| Compound | Symmetry | Theory | Volume of the unit cell (20 atoms) [Å³] |
|---|---|---|---|
| Ca2CoWO6 | P21/c | r2SCAN+U | 233.0 |